Calculated properties

crystal  symmetry  case  theory  onset of empty d states above E_C in HSE06-based G0W0 [eV]
MgZn4VO6  C2/m  start: HSE06  spin-polarised G₀W₀@HSE06  3.60